According to HSE06+SOC, conduction-band electrons in YInS₂ [R3m, No. 160] has a Seebeck coefficient (1e+18 cm⁻³ doping, 900 K) of -768 uV/K, a Seebeck coefficient (1e+19 cm⁻³ doping, 900 K) of -571 uV/K, a Seebeck coefficient (1e+20 cm⁻³ doping, 900 K) of -374 uV/K and a Seebeck coefficient (1e+21 cm⁻³ doping, 900 K) of -186 uV/K.
At the r2SCAN+U+rVV10 level, K₃Fe₂Cl₉ [P3̄m1, No. 164] shows a Néel temperature of 138 K, a MFA critical temperature Tc of 284 K, a paramagnetic Curie–Weiss temperature of -383 K, a bandwidth of spin-wave excitations of 27 meV and a maximum spin-wave velocity of 11 km/s.
At the r2SCAN+rVV10 level, Zn₂SnSiAs₄ [I4̄2m, No. 121] shows a formation energy of -0.24 eV atom⁻¹.
According to r²SCAN, TiFeGe2 [P4/nmm] has an electric field gradient Vzz at Ti of -1.24 ×10²¹ V/m², a Ti quadrupolar asymmetry parameter ηQ of 0.00, an abs(CQ) for Ti of 7.43 MHz, a position of the highest-frequency peak in the titanium NQR spectrum of 1.59 MHz, an electric field gradient Vzz at Fe of 3.60 ×10²¹ V/m² and a Fe quadrupolar asymmetry parameter ηQ of 0.00.
According to r²SCAN, NbNiIrAl [I4̄m2, No. 119] has a spectral position of the reflectivity minimum of 410 nm and a reflectance at the local minimum of the reflection spectrum of 48 %.
According to r²SCAN, a BaPtSn₃(101) slab [I4mm, No. 107] (terminated by half a layer of Ba over Sn and Sn) has a workfunction of 2.82 eV.
According to r²SCAN, La₃Ag₂Ga₃ [Cmcm, No. 63] has a spectral reflectance R(λ) at 450 nm of 50 %, a spectral reflectance R(λ) at 550 nm of 55 %, a spectral reflectance R(λ) at 633 nm of 54 % and a spectral reflectance R(λ) at 650 nm of 54 %.
At the r²SCAN level, Mg₃AgSn₂ [P4/mmm, No. 123] shows an Ag 4d PDOS per atom integrated over occupied states of 9.9, an occupied Ag 4d band centre relative to EF of -5.46 eV, a Sn 5s PDOS per atom integrated over occupied states of 1.8, an occupied Sn 5s band centre relative to EF of -7.20 eV, a Sn 5p PDOS per atom integrated over occupied states of 3.3 and an occupied Sn 5p band centre relative to EF of -3.11 eV.